Calculated properties

When an atomically thin sheet of orthorhombic AgHS [#39] (1L) is calculated with HSE06+D3, the cleaving energy is 0.3 J/m².